BaMg2Sb2 in P-3m1 by r²SCAN+rVV10 → energy to give off solid Sb 1.88 eV per Sb atom